First-principles data

monoclinic Cu₄AuAl (space group C2/m) by r2SCAN meta-GGA => elastic constant C46 -27.4 GPa
YHfPd4Al2 (space group P-6m2) by r2SCAN meta-GGA => density of states at the Fermi level 0.59 per eV per atom
rhombohedral Cd₃HgZn₃Se₇ (space group R3m) by DFT (PBEsol) => lowest zone-center optical phonon frequency (negative if imaginary) 17.30 1/cm, orientation-averaged phonon thermal conductivity at 300 K 1.897 W/(m K), in-plane (⊥ c) lattice thermal conductivity at 300 K 2.270 W/(m K), direction-averaged lattice contribution to the thermal conductivity at 300 K with every element isotopically pure 1.930 W/(m K)
orthorhombic CaMg₂VF₈ (space group Cmmm) by r2SCAN+U => VB1–VB2 splitting in the spin channel of the VBM 0.09 eV